With r2SCAN meta-GGA, we obtain for BaBeH4 (P42/nmc) an in-plane (ab) electron effective mass of 0.51 m0 and an electron effective mass along c of 0.45 m0.

Calculations on TaSbO₅ (C2/c) with r2SCAN meta-GGA yield a conduction-band effective mass 4° off the bc-plane normal of 0.50 m0, an electron mass 4° off the c-axis of 0.71 m0 and an electron effective mass along b of 1.2 m0.

Calculations on Na₄SmDy₃S₈ (R-3m) with r2SCAN meta-GGA yield an in-plane (ab) electron effective mass of 0.53 m0 and an electron effective mass along c of 0.76 m0.

With r2SCAN meta-GGA, we obtain for melilite-type Ca₂ZnGe₂O₇ an in-plane (ab) electron effective mass of 0.43 m0 and an electron effective mass along c of 0.43 m0.

Calculations on ZnB₁₂H₁₂ (P-1) with r2SCAN+rVV10 yield an electron effective mass along a of 0.22 m0 and an effective electron mass at 8° to the b* axis of 18 m0.

Calculations on C₁₆H₁₄N₄NiO₆S₄ (P-1) with r2SCAN+rVV10 yield an electron effective mass me* (4° off the b-axis) of 2.0 m0, an electron effective mass me* at 8° from a of 3.9 m0 and a me* at 5° from the ab-plane normal of 21 m0.

Calculations on YBi(AsO₄)₂ (I-4m2) with r2SCAN meta-GGA yield an in-plane (ab) electron effective mass of 0.46 m0 and an electron effective mass along c of 1.6 m0.

Calculations on Sn₂VF₆ (P-3m1) with r2SCAN+U yield an in-plane (ab) electron effective mass of 0.63 m0 and an electron effective mass along c of 1.1 m0.

Calculations on C₂H₃N₅O₂ (P2₁2₁2₁) with r2SCAN+rVV10 yield an electron effective mass along a of 8.5 m0, an electron effective mass along c of 9.1 m0 and an electron effective mass along b of 27 m0.

Calculations on CsLu₂Cu₃Se₅ (Cmcm) with r2SCAN meta-GGA yield an electron effective mass along a of 0.23 m0, an electron effective mass along b of 1.4 m0 and an electron effective mass along c of 1.7 m0.

Calculations on LiTiF5 (C2/c) with r2SCAN meta-GGA yield an electron effective mass along c of 2.1 m0.

Calculations on InSn(BF4)F2 (C2) with r2SCAN+rVV10 yield an electron mass 4° off the c-axis of 0.69 m0, an electron effective mass along b of 1.2 m0 and a conduction-band effective mass 4° off the bc-plane normal of 2.4 m0.

Calculations on ruarsite (RuAsS) (P21/c) with r2SCAN meta-GGA yield an electron effective mass at 3° from [101] of 0.75 m0, an electron effective mass at 2° from [10−1] of 2.4 m0 and an electron effective mass along b of 3.6 m0.

With r2SCAN+rVV10, we obtain for LiTeO₂Br (P2₁/m) an electron effective mass along b of 0.41 m0, an electron effective mass at 4° from [10−1] of 3.3 m0 and an electron effective mass at 13° from [101] of 7.4 m0.

Calculations on GdClF₂ (Cmcm) with r2SCAN meta-GGA yield an electron effective mass along b of 39 m0.

With r2SCAN meta-GGA, we obtain for beta-rubidium carbonate an electron effective mass along a of 0.52 m0, an electron effective mass along b of 0.62 m0 and an electron effective mass along c of 0.64 m0.